Computed values

monoclinic NiRu2Ir3 (P21/m) / r2SCAN / N_3d(EF) of Ni in states/(eV·Ni atom) 0.90 / N_4d(EF) of Ru in states/(eV·Ru atom) 0.95 / N_5d(EF) of Ir in states/(eV·Ir atom) 0.71
orthorhombic CaNi2(VO)2(PO4)4 (Pmc21) / r2SCAN+U / hole effective mass along the a axis 2.3 m_0 / m*h,∥c 16 m_0
D03 Fe3Ga (Fm-3m), (100) surface, ending in 2 Fe over FeGa and, on the other side, ending in FeGa over 2 Fe / r2SCAN / surface energy averaged over both terminations 2.01 J/m² / mean tensile surface stress τ (in-plane average) 2.6 N/m
CaVN2 (R-3m) / PBEsol / volume per atom 10.5 Å3/atom
monoclinic Ca3Cd2Sb4 (C2/m) / PBEsol / heat of formation -0.68 eV/atom
Pt3Si (P21/m) / r2SCAN / unscreened Drude plasma frequency ħω_p 4.60 eV / smallest eigenvalue of the unscreened plasma frequency tensor 3.83 eV / energy of the lowest-lying plasmon 22.74 eV / Q_LSP (−ε′/ε″) at 633 nm 0.21 / percentage of solar radiation absorbed by an opaque slab 40 % / T_vis of a 10 nm film 26 %
Ca2La2Ru (P4/mmm) / r2SCAN / Re(ε) at 633 nm -4.8 / imaginary part of the relative permittivity at 633 nm 15
trigonal YSiTe3 (P-31m) / rev-vdW-DF2 / volume per atom 32.7 Å3/atom
CoC2N2S2 (C2/m) / r2SCAN+rVV10 / total magnetic moment per atom 0.43 μB per atom
ZnTiN2 (Pna21), (210) surface / r2SCAN / E_surf 1.81 J/m²
Cs4Fe2S5 (P-1) / r2SCAN+rVV10 / total magnetic moment per atom 0.00 μB per atom
trigonal Ba3Se2Po (P-3m1), (11-20) slab, t_film = 9.5 Å / HSE06 / E_surf 0.53 J/m²
monoclinic Ag2IrF6 (C2/m) / r2SCAN / volume per atom 14.8 Å3/atom
cubic YPd4Sn12 (Im-3) / r2SCAN / unscreened Drude plasma frequency ħω_p 3.32 eV / energy of the lowest-lying plasmon 13.93 eV / Q_LSP (−ε′/ε″) at 633 nm 0.29 / percentage of solar radiation absorbed by an opaque slab 31 % / T_vis of a 10 nm film 14 % / average interband dielectric loss factor ε″ over the 800–2500 nm band 61
monoclinic CoNbO4 (C2/m), absolute temperature 300 K / r2SCAN+U / a-axis κph within one 100 nm crystallite 11 W m⁻¹ K⁻¹ / lattice thermal conductivity κL of an individual 100 nm crystallite along the b axis 18 W m⁻¹ K⁻¹ / lattice thermal conductivity κL of an individual 100 nm crystallite along the c axis 12 W m⁻¹ K⁻¹
orthorhombic In2AsSb (Pmm2) / PET-OMAD-S (machine-learned potential) / incompressibility 46 GPa
ScUS3 (Cmcm), at 300 K / r2SCAN / wavenumber below which modes carry 50% of the heat in a polycrystal with 100 nm grains 88 1/cm / wavenumber below which modes carry 90% of the heat in a polycrystal with 100 nm grains 219 1/cm
rhombohedral C60 polymer (carbon) (R-3m) / r2SCAN+rVV10 / average Bader volume of C 9.3 Å³
orthorhombic CaMg2Se3 (Immm), absolute temperature 300 K / r2SCAN / lattice contribution to the thermal conductivity 3.1 W m⁻¹ K⁻¹ / phonon thermal conductivity of the isotopically pure crystal 3.1 W m⁻¹ K⁻¹ / lattice thermal conductivity at a grain size of 100 nm 2.2 W m⁻¹ K⁻¹ / thermal diffusivity α (lattice only) 1.8 mm²/s / constant-volume heat capacity 1.75 MJ/(m³ K) / anharmonic linewidth/frequency (heat-capacity-weighted, %) 4.9
tetragonal Y3Rh2Pt (P4/mmm) / r2SCAN / incompressibility 118 GPa
triclinic Cs2Cu3NiF10 (P-1) / r2SCAN+U shifted to the HSE06 gap / long-wavelength refractive index 1.53 / optical permittivity ε_opt 2.35 / refractive index at 589 nm 1.55 / double refraction at long wavelengths 0.059 / birefringence at 589 nm 0.072 / Abbe number 46
monoclinic Sc4C7 (P21/c) / r2SCAN / scandium 3d occupation number per atom 1.6 / occupied Sc 3d band center relative to the Fermi level -3.04 eV / carbon 2p occupation number per atom 3.3 / occupied C 2p band center relative to the Fermi level -4.24 eV
tetragonal YBiO3 (P4/nmm) / DD-r2SCANH with spin-orbit coupling / DD-r2SCANH minimum direct gap minus fundamental gap 0.15 eV
Sc2YAl2N5 (R-3m) / r2SCAN0 / theoretical E_gap 2.45 eV
C18H16FNO2S2 (P-1) / r2SCAN+rVV10 / nitrogen 2p occupation number per atom 3.6 / occupied N 2p band center relative to the valence band maximum -3.66 eV / sulfur 3p occupation number per atom 2.7 / occupied S 3p band center relative to the valence band maximum -4.59 eV / fluorine 2p occupation number per atom 5.2 / occupied F 2p band center relative to the valence band maximum -6.07 eV
monoclinic Ca3N4 (C2/m) / r2SCAN / g(EF) 0.25 per eV per atom
B20 PtAl (P213), (100) surface / LDA / E_surf 1.74 J/m²
rhombohedral NaCeS2 (R-3m) / r2SCAN / local magnetic moment on Ce 0.99 μ_B
orthorhombic Sr2Rh5B4 (Fmmm) / r2SCAN / elastic tensor component C11 329 GPa / elastic tensor component C12 84.4 GPa / elastic tensor component C13 87.0 GPa / elastic tensor component C22 240 GPa / elastic tensor component C23 108 GPa / elastic tensor component C33 341 GPa
orthorhombic CrNiPt2 (Pmmm) / r2SCAN + spin-orbit coupling / mL(Cr) with spins along the c direction 0.065 μ_B / orbital moment μL of Cr for b-axis magnetisation 0.037 μ_B
tetragonal ScPd2Zn (I4/mmm) / r2SCAN / theoretical E_gap 0.00 eV
cubic TaRhNi4 (F-43m), (001) in-plane biaxial strain of -1.5% / SevenNet-0 (machine-learned potential) / min. optical phonon freq. at Γ (imag. as negative) -31.38 1/cm